DFT results

DFT (r2SCAN) gives Hg4PdNi in P4/mmm, tetragonal a net magnetic moment μ of 0.00 μB per atom.